First-principles data

Task: estimate the DFT (r2SCAN) result for triclinic Lu<sub>8</sub>Y<sub>7</sub>TiO<sub>18</sub>(O<sub>2</sub>)<sub>7</sub>(1-11) surface (P1, triclinic) (remark: may be polar).
Answer: surface energy γ 1.13 J m⁻²

Task: estimate the DFT (r2SCAN) result for monoclinic NbMo<sub>4</sub>(111) surface (C2/m, monoclinic).
Answer: surface energy γ 2.90 J m⁻²